Calculations on tetragonal Cr2Th3N6(101) surface (I4/mmm) with DFT-r2SCAN yield a surface energy of 1.4 J/m2.

Calculations on the (21-1) surface of monoclinic K2CdO(O2) (Cc) with r2SCAN+rVV10 (remark: may be polar) yield a surface energy of 0.6 J/m2.

With DFT-r2SCAN, we obtain for trigonal RuNi3Cu2(11-20) surface (P3m1) (7.6 Å film) (remark: doubtful) a surface energy of 2.2 J/m2.

With DFT-r2SCAN, we obtain for hexagonal Hf3Ru3GeAs2(11-21) surface (P-62m) a surface energy of 1.5 J/m2.

With DFT-r2SCAN, we obtain for the (111) surface of Ta2ReCo (Fm-3m) a surface energy of 3.1 J/m2.

With r2SCAN+rVV10, we obtain for tetragonal Cu2SeBr(213) surface (I-42d) a surface energy of 0.4 J/m2.

Calculations on the (100) surface of Lu2MgTe4 (Fd-3m) with r2SCAN+rVV10 (remark: may be polar) yield a surface energy of 0.7 J/m2.

With DFT-r2SCAN, we obtain for the (100) surface of Ta2Au (P42/mnm) (ending in Au over 2 Ta) a surface energy of 2.5 J/m2.

With DFT-HSE06, we obtain for hexagonal BaAgSi(11-20) surface (P63/mmc) (10.9 Å film) (remark: doubtful: it includes the strain energy of another functional's geometry) a surface energy of 0.7 J/m2.

With DFT-r2SCAN, we obtain for the (20-21) surface of ReIr3 (P63/mmc) a surface energy of 3.0 J/m2.

Calculations on tetragonal VCu2(101) surface (I4/mmm) (9.8 Å film) with DFT-PBEsol yield a surface energy of 2.4 J/m2.

With DFT-r2SCAN, we obtain for lonsdaleite Si(10-10) surface a surface energy of 1.4 J/m2. As measured, Si (Fd-3m) has a surface energy of 1.24 J/m².

With DFT-r2SCAN, we obtain for fct CoPt(201) surface a surface energy of 2.0 J/m2.

With DFT-r2SCAN, we obtain for orthorhombic Zr2VAl3(201) surface (Cmcm) a surface energy of 2.0 J/m2.

Calculations on the (0001) surface of ScFeCo2 (R-3m) with DFT-r2SCAN yield a surface energy of 2.3 J/m2.

With DFT-HSE06, we obtain for tetragonal ordered Zr0.5Ti0.5N(001) surface (I41/amd) (8.8 Å film) (remark: doubtful: it includes the strain energy of another functional's geometry) a surface energy of 1.5 J/m2.